Computed values

GLLB-SC predicts that rhombohedral GeC (space group R-3m, no. 166) has a hole eff. mass (directional harmonic avg.) of 0.305 mₑ.
DFT (r2SCAN) predicts that cubic titanium cobalt silicide Ti4Co7Si4 (space group P-43m, no. 215) has a ρ of 6.57 g/cm^3, an energy above the lowest-energy combination of other phases of 30 meV atom⁻¹, a cohesive energy of the solid of 5.37 eV per atom and a density of states at the Fermi level of 0.34 per eV per atom.
DFT (r2SCAN) predicts that tetragonal KFe(CN2)2 (space group I-42d, no. 122) has a total magnetic moment per atom of 0.00 μB per atom.
PBE+D3(BJ) predicts that a two-dimensional structure of rhombohedral MoAsF (space group R3m, no. 160) (3L) has a cleavage energy of 0.48 J/m^2.
PBE+D3(BJ) predicts that a two-dimensional structure of orthorhombic ordered FeSe0.25Te0.75 (space group Amm2, no. 38) (2L) has a cleavage energy of 0.61 J/m^2.
DFT (r2SCAN) predicts that ScP2O6F (space group I-42d) (remark: without LO-TO splitting) has a top zone-centre optical mode of 1335 cm-1.
DFT (PBEsol) predicts that CdO (space group Fm-3m) has a calculated HOMO-LUMO energy gap ΔE_HL of 0.000 eV.
DFT (r2SCAN) gives cubic cesium thallium bismuth chloride Cs2TlBiCl6 (space group Fm-3m, no. 225) a ρ of 3.96 g/cm^3, an energy above the lowest-energy combination of other phases of 16 meV atom⁻¹ and a cohesive energy of the solid of 3.02 eV per atom.